First-principles data

Ba2 Cu1 O6 Ru1 in I4/mmm was studied in r2SCAN+U, where its 2p-projected electron count per O site in the occupied bands equals 5.1 and its occupied O 2p band center relative to the Fermi level equals -2.73 eV.